First-principles data

Sc2Pd2In (space group P4/mbm) was studied in r2SCAN, where its conventional cell volume (Z = 2) equals 189.8 Å³. SrAg7FeV7F48 (space group No. 12) was studied in r2SCAN, where its conventional cell volume (Z = 2) equals 1906 Å³.